Calculated properties

compound; space group; functional; result
Li2LaCu4; I4/mmm, no. 139; r2SCAN; total magnetic moment per formula unit 0.00 μB
Tl3MnCr3Se8; R-3m, no. 166; r2SCAN; magnetic moment 12.10 μB per formula unit
LiMg3GaO5; Cm, no. 8; HSE06; magnetic moment 0.00 μB per formula unit
CoTcO3; R3c, no. 161; r²SCAN+U; total magnetic moment 0.00 μB/formula unit
Sc6VO12; R-3, no. 148; r2SCAN; magnetic moment 0.99 μB/formula unit
Tl2CoMnO6; P21/c, no. 14; r²SCAN+U; magnetic moment 6.0 μB/formula unit
NaBa3Pd3Si20; Pm-3n; r2SCAN; net moment per formula unit 0.00 μB
SbS2; P-3m1, no. 164; r²SCAN+rVV10; magnetic moment 0.00 μB/formula unit
Rb3PtSb; Cmcm, no. 63; r²SCAN+rVV10; magnetic moment per formula unit 0.00 μB
Ru2W3CN4; P3m1; WC; total spin moment per formula unit 0.49 μB
CoNiZnGe; F-43m; r²SCAN+rVV10; net magnetic moment 1.41 μB/formula unit
Al2TeS2; Cmc21; r²SCAN+rVV10; net moment 0.00 μB/formula unit